First-principles data

- Cs1 F7 Lu2 (space group Cmmm, orthorhombic): TASK (remark: doubtful) mean electron mass 0.57 electron masses
- Nb4Rh4Sn3Sb (space group P-43m): MACE-MPA-0 (machine-learned potential) lowest optical phonon at the zone centre (negative if imaginary) 109.2 cm⁻¹
- bismuth scandate (BiScO3) (space group C2/c, monoclinic): HSE06 energy of formation -2.39 eV per atom
- Au1 Co1 Nb1 Zn1 (space group P4mm, tetragonal): r2SCAN unscreened plasma energy of free electrons 4.95 eV, least unscreened plasma energy over polarisations 3.57 eV, lowest plasmon 13.36 eV, plasmonic quality −ε1/ε2 at 633 nm 0.13, sunlight absorbed by an opaque piece 39 %, daylight through a 10 nm film 22 %
- film of Ni3Si(110) on cubic HfO2(110): r²SCAN+rVV10 shortest distance across 1.91 Å, interface dipole 0.96 eV
- Ba2 Ca1 Ga2 P4 (space group C2/m, monoclinic): r²SCAN+rVV10 energy above hull 0.0 meV/atom, cohesive energy 4.05 eV/atom, density 4.31 g/cm³
- Ba2 Cu1 Zn1 (space group P63/mmc, hexagonal): r²SCAN+rVV10 layer thickness between outermost nuclei 4.11 Å, layer strain when freed 0.4 %, layer spacing in the crystal 8.40 Å, shortest contact between layers 4.93 Å
- RbNp(PO4)2 (space group C2/m): r2SCAN energy of formation -2.68 eV per atom
- K1 Na2 Sb1 (space group Fm-3m, cubic), interstitial H atom (H_i): r²SCAN+rVV10, against HSE06's band edges defect's donor level, below the conduction-band bottom 0.36 eV, defect's acceptor level, above the valence-band top 1.17 eV, defect's deepest level, from the nearer band edge 0.36 eV, formation energy of interstitial H⁺ at the valence-band top 0.84 eV
- Cd1 Mg2 O4 Zn1 (space group I-42m, tetragonal): r²SCAN+D3(BJ) lowest optical phonon at the zone centre (negative if imaginary) 130.4 cm⁻¹, mean electronic relative permittivity 3.675, long-wavelength refractive index (mean over directions) 1.917
- O3 Pb1 V1 (space group I4/m, tetragonal): r²SCAN+U shear modulus 43 GPa, Young's modulus 108 GPa
- Cu3 Mn1 (space group Pmmn, orthorhombic): r2SCAN (remark: metallic, and in good metals electrons carry most of the heat) bulk over shear modulus 2.65, longitudinal sound speed 5.00 km/s, transverse sound speed 2.50 km/s, mean sound speed 2.81 km/s, Debye temperature 363 K, minimum lattice thermal conductivity 1.0 W/(m K)
- Cu1 Rb1 S4 Sm2 (space group Cmcm, orthorhombic): r2SCAN elastic constant (C44) 25.5 GPa, elastic constant (C55) 30.5 GPa, elastic constant (C66) 42.2 GPa
- Al2 Co2 Ge1 (space group P-3m1, trigonal): r2SCAN energy of formation -0.34 eV per atom
- Ca3Ni4Si4 (space group I-43m), (110) surface, ending in half a plane of Ca over Si: r2SCAN surface energy 1.40 J/m²
- In(101)/Mg4Ta2O9(0001) stack: r²SCAN+rVV10 with HSE06 band edges (remark: this method failed a lab check: a barrier's change between two metals on one substrate) electron barrier 2.46 eV, hole barrier 3.43 eV
- Na4 Pu1 S8 Tb3 (space group R-3m, rhombohedral): r²SCAN shifted to the HSE06 gap (remark: 4f levels left out) computed onset above band gap 0.29 eV, onset of direct absorption at 10 per μm 4.35 eV, direct absorption at 589 nm 0.00 per μm, efficiency of an ideal solar cell 0.5 μm thick by direct absorption 4.2 %
- NiTaO(PO4)2 (space group Pnma): r²SCAN+U shifted to the HSE06 gap computed onset above band gap 0.00 eV, onset of direct absorption at 10 per μm 2.43 eV, direct absorption at 589 nm 9.1 per μm, efficiency of an ideal solar cell 0.5 μm thick by direct absorption 29.7 %
- Ag1 Co2 Cu1 (space group R3m, rhombohedral): PET-OMat-S (machine-learned potential) bulk modulus 141 GPa
- C3H9NO3S (space group P212121, orthorhombic): r²SCAN+rVV10 mean Bader charge (C) 0.13 e, mean Bader charge (H) 0.18 e, mean Bader charge (O) -1.42 e, mean Bader charge (N) -1.11 e, mean Bader charge (S) 3.39 e
- Hf1 O6 Ta1 Y1 (space group P312, trigonal): r²SCANh, of the electrons alone, at long wavelengths birefringence 0.191, refractive index 1.996
- umangite (Cu3Se2): r2SCAN states at the Fermi level per eV per atom of its element (Cu 3d) 0.57, states at the Fermi level per eV per atom of its element (Se 4p) 1.00
- Ca1 Pt4 Si4 Y1 (space group P4mm, tetragonal): r2SCAN field gradient Vzz (Ca) 0.95 ×10²¹ V/m², field gradient's asymmetry (Ca) 0.00, quadrupole coupling size (Ca) 0.936 MHz, highest NQR line (Ca) 0.201 MHz, field gradient Vzz (Y) 3.17 ×10²¹ V/m², field gradient's asymmetry (Y) 0.00
- Ba2CdH6 (space group I4/mmm): PBEsol mean electron mass 0.43 electron masses
- film of RuGe(100) on AlF3(01-12): r²SCAN+rVV10 work of separation 0.54 J/m², shortest distance across 2.25 Å, interface dipole 0.16 eV
- CaWO4(101) deposited on ScAlN2(010) [wurtzite (10-10)]: r²SCAN+rVV10 with HSE06 band edges valence offset (film less substrate) -3.34 eV, conduction offset (film less substrate) -1.97 eV
- Ag1 In1 S5 Zn3 (space group P1, triclinic): r2SCAN refractive indices for light polarised (at θ = 64° from z and φ = −86° from x) 2.396, refractive indices for light polarised (at θ = 27° from z and φ = 113° from x) 2.399, refractive indices for light polarised (at θ = 83° from z and φ = 8° from x) 2.417
- rhombohedral aluminum carbide, Be-for-Al substitution (Be_Al), growth environment most conducive to this defect, lattice site 6c (0, 0, 0.29): r²SCAN with HSE06 band edges formation energy with Fermi level in mid gap 1.02 eV
- film of hexagonal Co(0001) on YGe(010), lattice match 2: r²SCAN+rVV10 work of separation 3.14 J/m², shortest distance across 2.37 Å, contact potential 0.746 eV
- As1 Ba1 Lu1 O6 Sr1 (space group F-43m, cubic): MACE-MPA-0 (machine-learned potential) volume 13.4 Å³ per atom
- Ir1 V3 Zr2 (space group R-3m, rhombohedral): PBEsol lowest optical phonon at the zone centre (negative if imaginary) 147.7 cm⁻¹, resistivity from phonons at 300 K (in the basal plane) 24.87 μΩ cm, resistivity from phonons at 300 K (along c) 22.49 μΩ cm, electron-phonon coupling constant λ 0.231, electrons' mean free path at 300 K 8.680 nm
- Eu1 Ge1 Li2 O2 S2 (space group C2, monoclinic): r2SCAN other spins edge below the valence band top 2.97 eV, other spins edge above the conduction band bottom 0.21 eV